DFT results

| formula | space group | case | theory | result |
|---|---|---|---|---|
| Pd$_2$HfGe$_2$ | I4/mmm, tetragonal | - | HSE | calculated bandgap energy 0.00 eV |
| MgSc$_2$Ir | P4/mmm, tetragonal | (110) biaxial strain, ε = -0.5% | HSE | density of states N(E) averaged over approximately E$_F$ ± 0.2 eV 0.335 states/eV per atom; ⟨v$_F$⟩ 6.732 10⁵ m/s |